When SnGeS2 (R3m) is calculated with r2SCAN, the conventional cell volume (hexagonal axes, 12 atoms) is 330.2 Å³ and the volume per atom is 27.52 Å³.

We ran PBE on Ga8Ni2IrTb3 (Immm) and found that its conventional cell volume is 494.2 Å³, its number of formula units Z is 2 and its volume per atom is 17.65 Å³.

When ZnCdTeSe (R3m) is calculated with HSE06+D3, the conventional cell volume (hexagonal axes, 12 atoms) is 331.1 Å³ and the volume per atom is 27.59 Å³.

We ran r2SCAN on Cu4S3 (R-3m) and found that its conventional cell volume (hexagonal axes) is 697.2 Å³ and its number of formula units Z is 6.

We ran PBE on Hg2Zn2S3Te (P3m1) and found that its conventional cell volume is 205.5 Å³ and its number of formula units Z is 1.

We ran r2SCAN on Ti3Mn3GeSi2 (Pnma) and found that its conventional cell volume (Z = 4) is 520.9 Å³.

When Al5Ag2Sr (Immm) is calculated with r2SCAN, the conventional cell volume (16 atoms) is 317.3 Å³.

We ran HSE06 on TlO3Br (R3m) and found that its conventional cell volume (hexagonal axes, 15 atoms) is 289.9 Å³ and its volume per atom is 19.33 Å³.

When Zn4AsPN6 (Cm) is calculated with HSE06, the conventional cell volume (24 atoms) is 263.8 Å³.

When AgTi2 (Cmcm) is calculated with r2SCAN, the conventional cell volume is 206.0 Å³ and the number of formula units Z is 4.

We ran r2SCAN on Al2V2B (Amm2) and found that its conventional cell volume (Z = 4) is 265.7 Å³ and its volume per atom is 13.29 Å³.

When WThLi2N4 (Pc) is calculated with r2SCAN, the conventional cell volume is 229.0 Å³ and the number of atoms in the cell is 16.